According to r²SCAN+rVV10, rhombohedral BaTiO3(11-20) on a tetragonal AgIn5Se8(001) substrate has a work of separation of 0.377 J/m², a shortest distance across of 2.34 Å and an interface dipole of -0.315 eV.

According to r²SCAN+rVV10, tetragonal Sr4P2O(101) on a rhombohedral LiTaO3(11-20) substrate has a work of separation of 1.74 J/m², a shortest distance across of 1.90 Å and an interface dipole of -2.65 eV.

According to r²SCAN+rVV10, hcp Lu(0001) on an orthorhombic Ti6Ge5(011) substrate has a work of separation of 2.91 J/m², a shortest distance across of 2.67 Å and a contact potential of -0.70 eV.

According to r²SCAN+rVV10, hexagonal MnAs(10-10) on a tetragonal CdZnTe2(100) [zincblende (110)] substrate (remark: this method failed a lab check: work of separation) has a work of separation of 0.525 J/m².

At the r²SCAN+rVV10 level, Cmc21 SrBi2Ta2O9(110) on I-42d CuInSe2(101) shows a work of separation of 0.831 J/m², a shortest distance across of 2.09 Å and an interface dipole of -0.825 eV.